First-principles data

[PET-MAD-S 1.6 (machine-learned potential)] orthorhombic VWN (Imma, orthorhombic): G_Hill = 101.8 GPa, Hill-averaged Young's modulus = 271.4 GPa, Hill-averaged Poisson ratio = 0.333, aggregate compressional wave velocity V_P = 5.758 km/s, aggregate shear-wave velocity V_S = 2.883 km/s, elastic-constant Debye temperature T_D = 429.8 K
[GGA-PBEsol] NbCoGe (F-43m): G_Hill = 105.3 GPa, Hill-averaged Young's modulus = 268.3 GPa, elastic stiffness constant C11 = 339.1 GPa, elastic stiffness constant C12 = 127.0 GPa, elastic stiffness constant C44 = 104.8 GPa
[GGA-PBEsol] tetragonal BaSrMo2O8 (I-4m2, tetragonal): G_Hill = 18.58 GPa, Hill-averaged Young's modulus = 50.58 GPa, elastic stiffness constant C11 = 110.8 GPa, elastic stiffness constant C12 = 21.70 GPa, elastic stiffness constant C13 = 36.49 GPa, elastic stiffness constant C33 = 144.6 GPa
[EAM (force field)] rhombohedral Zr2PdAl3 (R-3m, rhombohedral) (remark: doubtful: it relaxed to a cell whose proportions differ from the given one's by over 8%): G_Hill = 33.22 GPa, Hill-averaged Young's modulus = 91.37 GPa, elastic stiffness constant C11 = 172.7 GPa, elastic stiffness constant C12 = 104.9 GPa, elastic stiffness constant C13 = 97.61 GPa, elastic stiffness constant C33 = 157.3 GPa
[PET-OMat-S (machine-learned potential)] rhombohedral TlCu2InCl6 (R-3, rhombohedral): G_Hill = 5.27 GPa, Hill-averaged Young's modulus = 14.45 GPa, elastic stiffness constant C11 = 36.69 GPa, elastic stiffness constant C12 = 18.84 GPa, elastic stiffness constant C13 = 13.94 GPa, elastic stiffness constant C33 = 17.93 GPa
[GGA-PBEsol] orthorhombic GaAl5Sb6 (Pmm2, orthorhombic): G_Hill = 29.23 GPa, Hill-averaged Young's modulus = 74.21 GPa, Hill-averaged Poisson ratio = 0.269, Vickers hardness H_V from an empirical formula = 4.414 GPa, aggregate compressional wave velocity V_P = 4.573 km/s
[PET-MAD-S 1.6 (machine-learned potential)] hexagonal LiCaAs (P-6m2, hexagonal): G_Hill = 29.48 GPa, Hill-averaged Young's modulus = 72.49 GPa, elastic stiffness constant C11 = 102.2 GPa, elastic stiffness constant C12 = 30.51 GPa, elastic stiffness constant C13 = 8.69 GPa, elastic stiffness constant C33 = 103.3 GPa
[SevenNet-l3i5 (machine-learned potential)] tetragonal Mn4BC (I422, tetragonal): G_Hill = 93.68 GPa, Hill-averaged Young's modulus = 245.7 GPa, elastic stiffness constant C11 = 418.4 GPa, elastic stiffness constant C12 = 222.2 GPa, elastic stiffness constant C13 = 131.1 GPa, elastic stiffness constant C33 = 254.0 GPa
[PET-MAD-S 1.6+D3(BJ) (machine-learned potential)] Mg2SnSe4 (I-42m): G_Hill = 14.55 GPa, Hill-averaged Young's modulus = 37.57 GPa, elastic stiffness constant C11 = 40.79 GPa, elastic stiffness constant C12 = 18.67 GPa, elastic stiffness constant C13 = 28.00 GPa, elastic stiffness constant C33 = 44.00 GPa
[r2SCAN+rVV10] rock-salt PbTe (Fm-3m, cubic): G_Hill = 27.32 GPa, Hill-averaged Young's modulus = 68.06 GPa, elastic stiffness constant C11 = 123.3 GPa, elastic stiffness constant C12 = 5.21 GPa, elastic stiffness constant C44 = 15.35 GPa [experimental value: shear modulus = 21.1 GPa (300 K, ultrasonic pulse-echo), Young's modulus = 56 GPa (cubic, polycrystal, 293 K), C11 = 107.95 GPa (altaite, 298 K), C12 = 7.68 GPa (rock salt, single crystal), C44 = 14.04 GPa (single crystal, 200 K)]
[PET-OMat-S (machine-learned potential)] tetragonal Ti2Mn2Pt2AlGe (P-4m2, tetragonal): G_Hill = 54.69 GPa, Hill-averaged Young's modulus = 148.7 GPa, elastic stiffness constant C11 = 267.1 GPa, elastic stiffness constant C12 = 106.2 GPa, elastic stiffness constant C13 = 156.3 GPa, elastic stiffness constant C33 = 210.3 GPa
[MACE-MPA-0 (machine-learned potential)] monoclinic IrRuO4 (P2_1/c, monoclinic): G_Hill = 118.6 GPa, Hill-averaged Young's modulus = 310.5 GPa, highest phonon frequency at q = 0 for the cell used in the calculation = 563.8 cm⁻¹, alloy formation enthalpy from the Pa-3 parent compounds RuO2 and IrO2 = -1.754 meV atom⁻¹, Hill-averaged Poisson ratio = 0.309, aggregate compressional wave velocity V_P = 6.619 km/s
[PET-MAD-S 1.6 (machine-learned potential)] cubic Ra2SrPtO6 (Fm-3m, cubic): G_Hill = 47.21 GPa, Hill-averaged Young's modulus = 122.9 GPa, elastic stiffness constant C11 = 234.0 GPa, elastic stiffness constant C12 = 37.81 GPa, elastic stiffness constant C44 = 27.54 GPa, Hill-averaged Poisson ratio = 0.301
[EAM (force field)] hexagonal TiPd7 (P-6m2, hexagonal): G_Hill = 42.30 GPa, Hill-averaged Young's modulus = 117.1 GPa, elastic stiffness constant C11 = 230.7 GPa, elastic stiffness constant C12 = 148.2 GPa, elastic stiffness constant C13 = 119.7 GPa, elastic stiffness constant C33 = 283.5 GPa
[Stillinger-Weber (force field)] rhombohedral Cd4HgTe5 (R3m, rhombohedral): G_Hill = 18.73 GPa, Hill-averaged Young's modulus = 49.00 GPa, elastic stiffness constant C11 = 69.75 GPa, elastic stiffness constant C12 = 30.23 GPa, elastic stiffness constant C13 = 27.73 GPa, elastic stiffness constant C33 = 72.15 GPa
[GGA-PBEsol] tetragonal Cs2ZnCdAs2 (P-4m2, tetragonal): G_Hill = 12.75 GPa, Hill-averaged Young's modulus = 31.64 GPa, alloy formation enthalpy from the P4/nmm parent compounds CsCdAs and CsZnAs = 22.12 meV atom⁻¹, Hill-averaged Poisson ratio = 0.240, aggregate compressional wave velocity V_P = 2.575 km/s, aggregate shear-wave velocity V_S = 1.505 km/s
[GGA-PBEsol] rhombohedral Cd2SeTe (R3m, rhombohedral): G_Hill = 14.51 GPa, Hill-averaged Young's modulus = 39.40 GPa, elastic stiffness constant C11 = 69.81 GPa, elastic stiffness constant C12 = 35.95 GPa, elastic stiffness constant C13 = 32.34 GPa, elastic stiffness constant C33 = 73.94 GPa
[GGA-PBEsol] monoclinic CsRb3AuICl2 (Pm, monoclinic): G_Hill = 6.19 GPa, Hill-averaged Young's modulus = 16.02 GPa, Hill-averaged Poisson ratio = 0.294, aggregate compressional wave velocity V_P = 2.320 km/s, aggregate shear-wave velocity V_S = 1.252 km/s
[PET-OMAD-S (machine-learned potential)] Ga3NSbAs (Cc): G_Hill = 45.43 GPa, Hill-averaged Young's modulus = 113.7 GPa, highest phonon frequency at q = 0 for the cell used in the calculation = 570.2 cm⁻¹, alloy formation enthalpy from the Imm2 parent compounds Ga3NAs2 and Ga3NSb2 = 13.93 meV atom⁻¹, Hill-averaged Poisson ratio = 0.252, aggregate compressional wave velocity V_P = 4.819 km/s
[SevenNet-0 (machine-learned potential)] cubic Hf4GaSe8 (F-43m, cubic): G_Hill = 10.59 GPa, Hill-averaged Young's modulus = 28.83 GPa, elastic stiffness constant C11 = 41.69 GPa, elastic stiffness constant C12 = 30.94 GPa, elastic stiffness constant C44 = 16.64 GPa, Hill-averaged Poisson ratio = 0.361
[GGA-PBEsol] CdPb4Te5 (I4/mmm): G_Hill = 25.17 GPa, Hill-averaged Young's modulus = 63.70 GPa, elastic stiffness constant C11 = 76.87 GPa, elastic stiffness constant C12 = 47.04 GPa, elastic stiffness constant C13 = 9.52 GPa
[PET-OMat-S (machine-learned potential)] tetragonal Zr2PtCo3Si4 (P-4m2, tetragonal): G_Hill = 77.59 GPa, Hill-averaged Young's modulus = 203.4 GPa, elastic stiffness constant C11 = 265.9 GPa, elastic stiffness constant C12 = 124.2 GPa, elastic stiffness constant C13 = 136.4 GPa, elastic stiffness constant C33 = 286.6 GPa
[MACE-MPA-0 (machine-learned potential)] cubic Hf3Pt (Pm-3n, cubic): G_Hill = 23.29 GPa, Hill-averaged Young's modulus = 66.04 GPa, elastic stiffness constant C11 = 202.9 GPa, elastic stiffness constant C12 = 98.72 GPa, elastic stiffness constant C44 = 12.66 GPa, Hill-averaged Poisson ratio = 0.417
[PET-OMAD-S (machine-learned potential)] Cu3Au-type Pd3Sn: G_Hill = 63.54 GPa, Hill-averaged Young's modulus = 169.4 GPa, elastic stiffness constant C11 = 235.3 GPa, elastic stiffness constant C12 = 136.1 GPa, elastic stiffness constant C44 = 75.03 GPa, Hill-averaged Poisson ratio = 0.333